Sr2MgAlIn2 [Cm] was studied in HSE06, where its volume of the conventional unit cell equals 348.6 Å³ and its number of atoms in the cell equals 12.
Mg8Pd2Zn [C2/m] was studied in r2SCAN, where its volume of the conventional unit cell (22 atoms) equals 418.9 Å³.